DFT results

Q: What does r2SCAN+rVV10 give for Br₅IrThY₃ in Cm?
A: The unit cell volume (Z = 2) is 612.4 Å³.

Q: What does DFT-PBEsol give for C₂Hf₃N₄Zr₃ in Pm?
A: The unit cell volume is 142.6 Å³ and the number of atoms in the cell is 12.

Q: What does DFT-r2SCAN give for CTa₂Zn in R3m?
A: The unit cell volume (hexagonal axes) is 170.9 Å³, the number of atoms in the cell is 12 and the volume per atom is 14.24 Å³.

Task: estimate the PET-MAD-S 1.6 (machine-learned potential) result for At₂Cl₂Cs₂Sn in I4/mmm.
Answer: unit cell volume 616.3 Å³ and number of formula units Z 2

Task: estimate the PET-MAD-S 1.6 (machine-learned potential) result for YCu2Al in R-3m.
Answer: unit cell volume (hexagonal axes) 210.5 Å³ and number of atoms in the cell 12

Task: estimate the DFT-r2SCAN result for full-Heusler Ga₂IrLi.
Answer: unit cell volume 219.3 Å³ and number of formula units Z 4

Task: estimate the SevenNet-0 (machine-learned potential) result for AgCu₂Pt in P2/m.
Answer: unit cell volume 58.05 Å³ and number of formula units Z 1

Q: What does vdW-DF-cx give for B35 iron monogermanide?
A: The unit cell volume (Z = 3) is 83.40 Å³ and the volume per atom is 13.90 Å³.

Task: estimate the DFT-HSE06 result for BiCsF₄ in C2 (remark: doubtful: it relaxed to a cell whose proportions differ from the given one's by over 8%).
Answer: unit cell volume (Z = 2) 262.5 Å³

Task: estimate the DFT-r2SCAN result for HfN₄TiZr₂ in P2/m.
Answer: unit cell volume (8 atoms) 90.72 Å³

Q: What does DFT-r2SCAN give for Ag₂GaLi in Fm-3m?
A: The unit cell volume is 249.9 Å³, the number of formula units Z is 4 and the volume per atom is 15.62 Å³.

Task: estimate the r2SCAN+rVV10 result for Li₂PdSn in F-43m.
Answer: unit cell volume 251.2 Å³, number of atoms in the cell 16 and volume per atom 15.70 Å³

Task: estimate the PET-OMAD-S (machine-learned potential) result for Al₂SeSi in I-42d.
Answer: unit cell volume (16 atoms) 372.4 Å³

Q: What does PBE+D3(BJ) give for Re₄S₅Se₃ in P3m1?
A: The unit cell volume is 211.3 Å³ and the number of formula units Z is 1.

Q: What does DFT-PBEsol give for Cu₄S₃SeSn₂Te₄Zn₂ in Cm?
A: The unit cell volume is 765.9 Å³ and the number of formula units Z is 2.

Q: What does DFT (LDA) give for Sn2Zn2SSe3 in R3m?
A: The unit cell volume (hexagonal axes) is 622.0 Å³ and the number of atoms in the cell is 24.

Task: estimate the SevenNet-0 (machine-learned potential) result for cubic barium metastannate in Pm-3m.
Answer: unit cell volume 73.43 Å³, number of formula units Z 1 and volume per atom 14.69 Å³

Task: estimate the DFT-HSE06 result for B₂CuFe in Imm2 (remark: doubtful: a missing or small moment may come from starting with too little spin, or none).
Answer: unit cell volume (8 atoms) 71.25 Å³

Q: What does DFT-PBEsol give for Al2CoNi in P4/mmm?
A: The unit cell volume is 46.01 Å³ and the number of formula units Z is 1.

Q: What does r2SCAN+U give for Cl₆MnRa₂ in R-3?
A: The unit cell volume (hexagonal axes, Z = 3) is 754.6 Å³ and the volume per atom is 27.95 Å³.

Q: What does DFT-r2SCAN give for NaN₃ (sodium azide) in C2/m?
A: The unit cell volume (Z = 2) is 114.7 Å³.

Q: What does PET-OMat-S+D3(BJ) (machine-learned potential) give for BiSbSe₃ in R3m?
A: The unit cell volume (hexagonal axes, 15 atoms) is 410.5 Å³.

Task: estimate the DFT-PBEsol result for FrVTe2 in C2/c.
Answer: unit cell volume 617.4 Å³ and number of atoms in the cell 16

Q: What does PET-OMAD-S (machine-learned potential) give for GeHfRu₂ in P4/mmm?
A: The unit cell volume is 59.20 Å³ and the number of atoms in the cell is 4.

Task: estimate the r2SCAN+D4 result for AgNO3·H2O in P1.
Answer: unit cell volume (16 atoms) 176.0 Å³ and volume per atom 11.00 Å³

Q: What does SevenNet-0 (machine-learned potential) give for spinel MgO₄V₂ in Fd-3m (remark: not the ground state)?
A: The unit cell volume is 627.6 Å³ and the number of formula units Z is 8.

Task: estimate the DFT-r2SCAN result for Tl₂O₃ (thallium sesquioxide) in R-3c.
Answer: unit cell volume (hexagonal axes) 431.7 Å³ and number of formula units Z 6

Q: What does DFT-PBE give for CHf₂N in P4/mmm?
A: The unit cell volume is 47.68 Å³ and the number of formula units Z is 1.

Q: What does SG4 give for Ta₃Ti₂V₃ in Immm?
A: The unit cell volume (16 atoms) is 251.4 Å³.

Task: estimate the r2SCAN+rVV10 result for AuNi₂W in P4/mmm.
Answer: unit cell volume 53.46 Å³ and number of atoms in the cell 4

Q: What does optB88-vdW give for Ba₂ClP in R-3m?
A: The unit cell volume (hexagonal axes) is 429.3 Å³ and the number of atoms in the cell is 12.

Task: estimate the PET-OMat-S (machine-learned potential) result for Al₂CoCuNi in P3m1.
Answer: unit cell volume (5 atoms) 66.50 Å³